First-principles data

Crystal, Symmetry, Functional, Result
tetragonal Al6IrNiRh4, "I4/mmm, No. 139", HSE03, unit cell volume (Z = 2) 311.9 Å³
triclinic Ru4Co2Ta3B6, "P1, No. 1", r2SCAN meta-GGA, unit cell volume 159.1 Å³; number of atoms in the cell 15